At the r²SCAN+rVV10 level, Tl3SmBi2Se6 in C2/m (remark: 4f levels left out) shows a hull distance of 3 meV atom⁻¹, a D_calc of 7.75 g/cm^3 and a formation energy with SOC of -0.798 eV/atom.
At the r²SCAN+rVV10 level, the (113) surface of TaAl5 in P4/nmm shows a vacuum work function of 4.29 eV.
At the r2SCAN meta-GGA level, La3Au4In4 in Immm shows an absorptive part of the interband relative permittivity at 0.5 eV of 60, an absorptive part of the interband relative permittivity at 0.75 eV of 40, an absorptive part of the interband relative permittivity at 1 eV of 37, an absorptive part of the interband relative permittivity at 1.25 eV of 28, an absorptive part of the interband relative permittivity at 1.5 eV of 21 and an absorptive part of the interband relative permittivity at 2 eV of 22.
According to HSE06 hybrid DFT, YW4Cu3O12 in Im-3 (on the lattice of YCr4Cu3O12) has a density of electronic states g(E) within roughly 0.4 eV on either side of the Fermi level of 0.269 states/eV per atom.
At the r²SCAN+rVV10 level, a film of Mo(110) on ZrSiO4(100) (remark: this method failed a lab check: a work of adhesion's change between two substrates) shows an ideal work of separation of 1.28 J m⁻², a min(W_sep, 2γ_metal) of 1.28 J m⁻² and a contact angle (CA) of 128 deg.
At the r2SCAN meta-GGA level, CaIrZn4 in Pmma shows an average Bader volume per Ca atom of 14.2 Å^3, an average Bader volume per Ir atom of 23.4 Å^3 and an average Bader volume per Zn atom of 17.8 Å^3.
At the PBEsol+SOC level, ThRh2B2C in I4/mmm shows an a-axis resistivity at room temperature of 14 μΩ·cm and a c-axis resistivity at room temperature of 11 μΩ·cm.
At the r2SCAN meta-GGA level, Zr6SnBi2 in P-62m shows a Fermi-level density of states of 0.27 per eV per atom.
According to r2SCAN meta-GGA, LaY2Fe4Rh2GeSi5 in Cmcm has a D_calc of 6.40 g/cm^3, an energy of cohesion of 5.33 eV/atom and an electronic DOS g(E_F) of 0.396 per eV per atom.
According to r2SCAN meta-GGA, the (10-12) surface of BaSr2O3 in P-3m1 (BaSr2O3 termination above BaSr2O3, from the bulk band edges) has a CBM depth below vacuum of 0.64 eV.
At the r2SCAN meta-GGA level, Ti4MoCo3 in P4/mmm shows an average Bader volume per Ti atom of 10.1 Å^3, an average Bader volume per Mo atom of 20.0 Å^3 and an average Bader volume per Co atom of 17.1 Å^3.
According to r²SCAN+rVV10, Cu2TeI4 in I4/m has an electric field gradient (EFG) V_zz at iodine nuclei of 32.9 ×10²¹ V/m², an iodine electric field gradient (EFG) asymmetry parameter of 0.10, a modulus of the iodine nuclear quadrupole coupling e²Qq/h of 548 MHz and a position of the highest-frequency peak in the iodine NQR spectrum of 164 MHz.
According to r²SCAN, against HSE06's band edges, H_i in Cu4Al4TeS7 in Pm has a donor level below the CBM of 1.40 eV and a H⁺ interstitial formation energy at the top of the valence band (chemical potential from H2 gas) of 1.68 eV.
According to HSE06 hybrid DFT, NdPaC2 in R-3m (remark: 4f moments left out) has a net magnetization of 0.00 μB/atom.
At the r2SCAN meta-GGA level, Sc4Pt5Al in P4/mmm shows an ω_p of 5.77 eV, a root mean square (RMS) electron velocity on the Fermi surface of 7.09 ×10⁵ m/s, a resistivity–mean free path product (ρλ) of 11.0 ×10⁻¹⁶ Ω m², a minimum plasma energy ħω_p of 3.37 eV, a ħω_p (max) of 6.65 eV and an electrical resistivity times electron mean free path (ρ·λ) for transport along the best axis of 8.68 ×10⁻¹⁶ Ω m².
According to r2SCAN meta-GGA, C_Ga (site 2 of 2) in monoclinic gallium sesquiselenide (1 in 12) has an energy of substitution of 5.14 eV.
At the r²SCAN+rVV10 level, GaCrGeS5 in Pnma (remark: the magnetic order is undecided) shows a largest site-resolved magnetic moment of 2.75 Bohr magnetons, a μ_0M_s of 0.20 T and an energy gain of the FM state over the most stable alternative spin configuration of 0.0 meV per magnetic atom.
According to PBEsol+DMFT, ZrTiAu in Imma (on the lattice of ZrTiIr) has a highest long-lived on-site d-electron moment in the paramagnetic (PM) phase of 0.239 Bohr magnetons, a largest instantaneous d-shell magnetic moment of 1.657 Bohr magnetons and an effective mass enhancement of 1.117.
At the r²SCAN+SOC level, holes in Ag2PdO2 in Immm (remark: The undoped crystal's own electrons and holes change the coefficient by 10 μV/K or more up to 10¹⁸ per cm³ at 300 K, up to 10²⁰ at 600 K and up to 10²⁰ at 900 K, and the second set's often at heavier doping and lower temperature too. Those values, of which some even have their sign reversed, hang on the gap, and on giving electrons and holes the same relaxation time. r2SCAN usually makes a gap too narrow. HSE06 gives these bands a gap of 1.10 eV) shows a Seebeck coefficient at 600 K and a carrier concentration of 1e+18 cm⁻³ of -35 uV/K, a Seebeck coefficient at 600 K and a carrier concentration of 1e+19 cm⁻³ of 102 uV/K, a Seebeck coefficient at 600 K and a carrier concentration of 1e+20 cm⁻³ of 279 uV/K and a Seebeck coefficient at 600 K and a carrier concentration of 1e+21 cm⁻³ of 132 uV/K.
According to r²SCAN+SOC, LiBiTi2O6 in R3 has a hole-band spin splitting of 6 meV, a conduction-band spin splitting of 79 meV and a SOC-induced spin-splitting parameter α (conduction band) of 0.42 eV Å.
At the HSE06 hybrid DFT level, CoAu2CuSn2 in Immm (remark: not the ground state; doubtful) shows a polycrystalline shear modulus in the Voigt-Reuss-Hill approximation of 29.28 GPa, a Hill-averaged Young's modulus of 79.59 GPa, a Poisson's ratio (Voigt–Reuss–Hill average) of 0.359, an isotropic aggregate V_P of 3.427 km s⁻¹, a transverse acoustic velocity v_T in polycrystalline form of 1.607 km s⁻¹ and a Debye temperature (elastic) of 204.0 K.
According to r²SCAN+U, InVF6 in R-3 has an electron occupation of the 2p subshell per fluorine atom of 5.6 and a F 2p-band center vs. VBM (occupied states) of -4.61 eV.
According to r2SCAN meta-GGA, AlOsO4 in I41md has a hull distance of 0.0 meV atom⁻¹, an energy of cohesion of 5.86 eV/atom, a D_calc of 7.87 g/cm^3 and a formation energy with SOC of -2.020 eV/atom.
At the r2SCAN meta-GGA level, SrVHTeO6 in P21/c shows a volume per atom of 14.2 Å³ per atom.